Calculated properties

| formula | symmetry | functional | result |
|---|---|---|---|
| Sr3MnTi2O9 | P-3m1 | r²SCAN+U | Ti quadrupolar coupling constant CQ (absolute value) 0.478 MHz; max. NQR freq. (Ti) 0.102 MHz |
| hexagonal Y₆PdSb₂ | P6̄2m, #189 | r²SCAN+rVV10 | Sb quadrupolar coupling constant CQ (absolute value) 42.3 MHz; max. NQR freq. (Sb) 12.7 MHz |
| orthorhombic V₂Co₃Ru | Cmmm, #65 | DFT (r2SCAN) | Ru quadrupolar coupling constant CQ (absolute value) 9.77 MHz; max. NQR freq. (Ru) 2.77 MHz |
| tetragonal SrPdCuAs₂ | P4/nmm, #129 | DFT (r2SCAN) | Cu quadrupolar coupling constant CQ (absolute value) 2.61 MHz; max. NQR freq. (Cu) 1.30 MHz |
| orthorhombic Cu₂MgSnTe₄ | Pmn2₁, #31 | r²SCAN+rVV10 | Mg quadrupolar coupling constant CQ (absolute value) 0.650 MHz; max. NQR freq. (Mg) 0.184 MHz; zz component of the Sn electric-field-gradient tensor in its principal axis system 0.91 ×10²¹ V/m²; (Vxx − Vyy)/Vzz at the Sn site 0.38 |
| hexagonal La₃CrAl₃Ge₂ | P6̄2m, #189 | DFT (r2SCAN) | Cr quadrupolar coupling constant CQ (absolute value) 7.72 MHz; max. NQR freq. (Cr) 3.86 MHz; zz component of the Al electric-field-gradient tensor in its principal axis system -2.81 ×10²¹ V/m²; (Vxx − Vyy)/Vzz at the Al site 0.23; Al quadrupolar coupling constant CQ (absolute value) 9.97 MHz; max. NQR freq. (Al) 2.96 MHz |
| monoclinic MnAu₃In | P2₁/m, #11 | DFT (r2SCAN) | In quadrupolar coupling constant CQ (absolute value) 20.1 MHz; max. NQR freq. (In) 3.32 MHz |
| orthorhombic LiMgIn₂Br₅ | Cmc2₁, #36 | r²SCAN+rVV10 | Mg quadrupolar coupling constant CQ (absolute value) 1.47 MHz; max. NQR freq. (Mg) 0.440 MHz |
| trigonal Cs₂LiRhCl₆ | P3̄m1, #164 | r²SCAN+rVV10 | Cl quadrupolar coupling constant CQ (absolute value) 36.6 MHz; max. NQR freq. (Cl) 18.3 MHz |
| Sc2PtAl | P4/mmm | DFT (r2SCAN) | Al quadrupolar coupling constant CQ (absolute value) 1.70 MHz; max. NQR freq. (Al) 0.510 MHz |
| hexagonal K₃ScGe₂O₇ | P6₃/mmc, #194 | DFT (r2SCAN) | Ge quadrupolar coupling constant CQ (absolute value) 35.3 MHz; max. NQR freq. (Ge) 5.89 MHz |
| tetragonal La₂ZnGa | P4/mmm, #123 | DFT (r2SCAN) | Zn quadrupolar coupling constant CQ (absolute value) 3.47 MHz; max. NQR freq. (Zn) 1.04 MHz; zz component of the Ga electric-field-gradient tensor in its principal axis system -3.78 ×10²¹ V/m²; (Vxx − Vyy)/Vzz at the Ga site 0.00; Ga quadrupolar coupling constant CQ (absolute value) 15.6 MHz; max. NQR freq. (Ga) 7.80 MHz |
| C13H12Cl2N2OZn | P-1 | r²SCAN+rVV10 | O quadrupolar coupling constant CQ (absolute value) 10.3 MHz; max. NQR freq. (O) 2.92 MHz |
| NaVP2S6 | Fdd2 | DFT (r2SCAN) | V quadrupolar coupling constant CQ (absolute value) 8.03 MHz; max. NQR freq. (V) 1.68 MHz; zz component of the P electric-field-gradient tensor in its principal axis system 0.67 ×10²¹ V/m²; (Vxx − Vyy)/Vzz at the P site 0.42 |
| monoclinic Ca₂Bi₂O₂S₃ | C2/m, #12 | DFT (r2SCAN) | Bi quadrupolar coupling constant CQ (absolute value) 261 MHz; max. NQR freq. (Bi) 43.3 MHz; zz component of the O electric-field-gradient tensor in its principal axis system 7.06 ×10²¹ V/m²; (Vxx − Vyy)/Vzz at the O site 0.15; O quadrupolar coupling constant CQ (absolute value) 4.37 MHz; max. NQR freq. (O) 1.30 MHz |
| monoclinic lithium copper fluorosulfate (LiCu(SO₄)F) | C2/c, #15 | r²SCAN+U | Cu quadrupolar coupling constant CQ (absolute value) 106 MHz; max. NQR freq. (Cu) 53.4 MHz; zz component of the S electric-field-gradient tensor in its principal axis system -1.72 ×10²¹ V/m²; (Vxx − Vyy)/Vzz at the S site 0.57; S quadrupolar coupling constant CQ (absolute value) 2.89 MHz; max. NQR freq. (S) 1.52 MHz |
| rhombohedral BaPdInGa | R3m, #160 | DFT (r2SCAN) | Pd quadrupolar coupling constant CQ (absolute value) 137 MHz; max. NQR freq. (Pd) 41.0 MHz; zz component of the In electric-field-gradient tensor in its principal axis system 1.15 ×10²¹ V/m²; (Vxx − Vyy)/Vzz at the In site 0.00; In quadrupolar coupling constant CQ (absolute value) 21.4 MHz; max. NQR freq. (In) 3.57 MHz |
| orthorhombic CaZn₂(O₂)(PO₄)₂ | Pbcn, #60 | DFT (r2SCAN) | Zn quadrupolar coupling constant CQ (absolute value) 9.94 MHz; max. NQR freq. (Zn) 2.78 MHz; zz component of the P electric-field-gradient tensor in its principal axis system -2.06 ×10²¹ V/m²; (Vxx − Vyy)/Vzz at the P site 0.93 |